BeCo2 (#139) | r2SCAN | ΔE_hull: 12 meV atom⁻¹ | cohesive energy (E_coh): 4.52 eV per atom | electronic density of states at the Fermi level N(E_F): 0.49 per eV per atom | bare Sommerfeld coefficient: 3.51 mJ/(mol K²) | ρ_calc: 7.48 g/cm^3
IrNi8Y3 (#166) | r2SCAN | ΔE_hull: 0.0 meV atom⁻¹ | cohesive energy (E_coh): 5.15 eV per atom | electronic density of states at the Fermi level N(E_F): 0.75 per eV per atom | bare Sommerfeld coefficient: 21.2 mJ/(mol K²) | ρ_calc: 8.86 g/cm^3 | ΔE_f with SOC: -0.422 eV per atom